First-principles data

| Crystal | Symmetry | Theory | Result |
|---|---|---|---|
| MgPt6Al8 | #148 | r2SCAN meta-GGA | cell volume V (hexagonal axes, 45 atoms) 727.2 Å³; volume per atom 16.16 Å³ |
| zinc-blende InP | F-43m | DFT (PBEsol) | cell volume 203.0 Å³; number of formula units Z 4; volume per atom 25.38 Å³ |
| Fe3Ga2 | #139 | r2SCAN meta-GGA | cell volume V 126.7 Å³; number of atoms in the cell 10 |
| LiMgPdSn | #216 | HISS | unit cell volume 268.4 Å³; number of formula units Z 4 |
| HfGeO4 | #88 | AM05 | unit-cell volume 247.8 Å³; number of formula units Z 4 |
| Cu2Te2S | #12 | r2SCAN+SOC | cell volume (Z = 4) 453.7 Å³; volume per atom 22.69 Å³ |
| PbO2 | #189 | DFT (PBE) | volume of the unit cell (9 atoms) 112.0 Å³ |
| FeNi7Rh2 | #2 | r2SCAN meta-GGA | unit cell volume 114.5 Å³; number of formula units Z 1 |
| SbInSe2 | #8 | PET-OMAD-S (machine-learned potential) | volume of the unit cell (Z = 2) 212.6 Å³; volume per atom 26.57 Å³ |
| Ti2PtZn | #123 | DFT (PBEsol) | unit-cell volume 60.55 Å³; number of formula units Z 1; volume per atom 15.14 Å³ |
| Ba2SiSe4 | #11 | r2SCANh | cell volume (Z = 2) 431.5 Å³ |
| 1T-VCl2 | - | MACE-MPA-0 (a learned potential that was trained on PBE), at its own relaxed structure and not DFT's | volume of the unit cell (3 atoms) 73.80 Å³; volume per atom 24.60 Å³ |
| Ag2InGaO4 | #164 | SevenNet-0 (machine-learned potential) | unit cell volume 111.8 Å³; number of formula units Z 1; volume per atom 13.97 Å³ |
| Au4Ag5Sn3 | P3m1 | PET-OMat-S (machine-learned potential) | volume of the conventional unit cell 237.6 Å³; number of formula units Z 1 |
| Sn2Sb2Te3S2 | Cm | DFT-LDA | volume of the conventional unit cell (18 atoms) 525.6 Å³ |
| PbMnO(BO3) | Pnma | DFT (PBEsol) | cell volume (Z = 4) 338.0 Å³ |